Computed values

[DFT (r2SCAN)] Pd2Au5Ga in Pbam: interband part of Im ε(ω) at a photon energy of 0.5 eV = 132, interband part of Im ε(ω) at a photon energy of 0.75 eV = 67, interband part of Im ε(ω) at a photon energy of 1 eV = 41, interband part of Im ε(ω) at a photon energy of 1.25 eV = 26, interband part of Im ε(ω) at a photon energy of 1.5 eV = 17, interband part of Im ε(ω) at a photon energy of 2 eV = 13
[DFT (r2SCAN)] YPd2Sn2 in P4/nmm: interband part of Im ε(ω) at a photon energy of 3 eV = 9.3, interband part of Im ε(ω) at a photon energy of 5 eV = 7.1
[DFT (r2SCAN)] Pd₈AgGe₂ in #71: interband part of Im ε(ω) at a photon energy of 3 eV = 10, interband part of Im ε(ω) at a photon energy of 5 eV = 5.4
[DFT (r2SCAN)] Ag₆AlF₈ in #164: interband part of Im ε(ω) at a photon energy of 0.5 eV = 0.03, interband part of Im ε(ω) at a photon energy of 0.75 eV = 0.45, interband part of Im ε(ω) at a photon energy of 1 eV = 2.9, interband part of Im ε(ω) at a photon energy of 1.25 eV = 1.7, interband part of Im ε(ω) at a photon energy of 1.5 eV = 0.61, interband part of Im ε(ω) at a photon energy of 2 eV = 0.32
[r²SCAN+rVV10] CsCd₄Sb₃ in #123: interband part of Im ε(ω) at a photon energy of 3 eV = 17, interband part of Im ε(ω) at a photon energy of 5 eV = 6.2
[r²SCAN+rVV10] La₆Ge₂SiSe₃ in #12: interband part of Im ε(ω) at a photon energy of 0.5 eV = 20, interband part of Im ε(ω) at a photon energy of 0.75 eV = 15, interband part of Im ε(ω) at a photon energy of 1 eV = 13, interband part of Im ε(ω) at a photon energy of 1.25 eV = 12, interband part of Im ε(ω) at a photon energy of 1.5 eV = 11, interband part of Im ε(ω) at a photon energy of 2 eV = 7.5
[DFT (r2SCAN)] V5WSi2 in P-4m2: interband part of Im ε(ω) at a photon energy of 0.5 eV = 68, interband part of Im ε(ω) at a photon energy of 0.75 eV = 54, interband part of Im ε(ω) at a photon energy of 1 eV = 46, interband part of Im ε(ω) at a photon energy of 1.25 eV = 45, interband part of Im ε(ω) at a photon energy of 1.5 eV = 36, interband part of Im ε(ω) at a photon energy of 2 eV = 30
[r²SCAN+rVV10] HgH in #70: interband part of Im ε(ω) at a photon energy of 3 eV = 9.4, interband part of Im ε(ω) at a photon energy of 5 eV = 5.1
[DFT (r2SCAN)] Nb₂NiP in #11: interband part of Im ε(ω) at a photon energy of 0.5 eV = 45, interband part of Im ε(ω) at a photon energy of 0.75 eV = 33, interband part of Im ε(ω) at a photon energy of 1 eV = 32, interband part of Im ε(ω) at a photon energy of 1.25 eV = 31, interband part of Im ε(ω) at a photon energy of 1.5 eV = 30, interband part of Im ε(ω) at a photon energy of 2 eV = 23
[DFT (r2SCAN)] Y5Pd2Te in I4/mcm: interband part of Im ε(ω) at a photon energy of 3 eV = 6.8, interband part of Im ε(ω) at a photon energy of 5 eV = 7.5
[DFT (r2SCAN)] YbAl₂Si₂O₈ in #165: interband part of Im ε(ω) at a photon energy of 0.5 eV = 0.05, interband part of Im ε(ω) at a photon energy of 0.75 eV = 0.03, interband part of Im ε(ω) at a photon energy of 1 eV = 0.02, interband part of Im ε(ω) at a photon energy of 1.25 eV = 0.02, interband part of Im ε(ω) at a photon energy of 1.5 eV = 0.02, interband part of Im ε(ω) at a photon energy of 2 eV = 0.05
[r²SCAN+rVV10] LaMg₂Sb₂ in #164: interband part of Im ε(ω) at a photon energy of 3 eV = 11, interband part of Im ε(ω) at a photon energy of 5 eV = 11
[DFT (r2SCAN)] Sc₂Pd₃In₂ in #166: interband part of Im ε(ω) at a photon energy of 3 eV = 12, interband part of Im ε(ω) at a photon energy of 5 eV = 10
[DFT (r2SCAN)] Ba₂RhZn₃Sn₄ in #115: interband part of Im ε(ω) at a photon energy of 0.5 eV = 48, interband part of Im ε(ω) at a photon energy of 0.75 eV = 46, interband part of Im ε(ω) at a photon energy of 1 eV = 36, interband part of Im ε(ω) at a photon energy of 1.25 eV = 20, interband part of Im ε(ω) at a photon energy of 1.5 eV = 18, interband part of Im ε(ω) at a photon energy of 2 eV = 17
[r²SCAN+rVV10] BaLa₄Sb₅ in #71: interband part of Im ε(ω) at a photon energy of 3 eV = 9.4, interband part of Im ε(ω) at a photon energy of 5 eV = 8.3
[DFT (r2SCAN)] Ba₂AuSi₂ in #12: interband part of Im ε(ω) at a photon energy of 0.5 eV = 35, interband part of Im ε(ω) at a photon energy of 0.75 eV = 26, interband part of Im ε(ω) at a photon energy of 1 eV = 12, interband part of Im ε(ω) at a photon energy of 1.25 eV = 12, interband part of Im ε(ω) at a photon energy of 1.5 eV = 15, interband part of Im ε(ω) at a photon energy of 2 eV = 12